Q: What does r²SCAN give for Ag2GaSbS4 [Pmn21, #31] (at 300 K)?
A: The phonon thermal conductivity along the a axis is 1.1 W/mK, the κph ∥ b is 0.64 W/mK and the LTC along the c-axis is 0.99 W/mK.